DFT results

Ta3TiC2Sn2 (space group P3m1) by PET-OMat-S (machine-learned potential) => cell volume 124.7 Å³, number of atoms in the cell 8